TiNi4 (I4/m)
functional: SevenNet-l3i5 (machine-learned potential)
unit cell volume (10 atoms): 114.9 Å³
volume per atom: 11.49 Å³

BaLaCuS3 (Cmcm)
functional: PBEsol
unit cell volume: 578.7 Å³
number of formula units Z: 4
volume per atom: 24.11 Å³

Ti2N2O (Cmc2_1)
functional: GAM
unit cell volume (20 atoms): 333.4 Å³

BiHfZr2N4 (P2/m)
functional: PBEsol
unit cell volume: 103.1 Å³
number of formula units Z: 1

Pb2MgMoO6 (I4/m)
functional: LDA
unit cell volume: 243.9 Å³
number of atoms in the cell: 20
volume per atom: 12.20 Å³

Bi2Ge4Se7 (P-3)
functional: r2SCAN+D4
unit cell volume (Z = 6): 2065 Å³
volume per atom: 26.47 Å³

KCaBiF6 (P-6)
functional: r2SCAN
unit cell volume (Z = 1): 124.3 Å³

Nb3Ru6Mn2Fe (Immm)
functional: HSE06
unit cell volume (24 atoms): 352.8 Å³

CSe (Pnma)
functional: HSE06+D3
unit cell volume: 265.1 Å³
number of formula units Z: 4

Sc3TaCo4 (P4/mmm)
functional: r2SCAN
unit cell volume: 122.2 Å³
number of atoms in the cell: 8

Ta2NbV3N6 (P-6)
functional: r2SCAN
unit cell volume (12 atoms): 125.9 Å³

olivine Co2SiO4
functional: rVV10
unit cell volume: 301.0 Å³
number of atoms in the cell: 28
volume per atom: 10.75 Å³

2H-AgInO2 (P63/mmc)
functional: r2SCAN+rVV10
unit cell volume (8 atoms): 116.6 Å³
volume per atom: 14.58 Å³

WPd2 (Immm)
functional: r2SCAN-L
unit cell volume (6 atoms): 90.68 Å³
volume per atom: 15.11 Å³

Ti2MnCo6As6 (R-3)
functional: r2SCAN
unit cell volume (hexagonal axes): 660.0 Å³
number of atoms in the cell: 45

SnF2 (P4_12_12)
functional: PET-OMAD-S (machine-learned potential)
unit cell volume (12 atoms): 210.4 Å³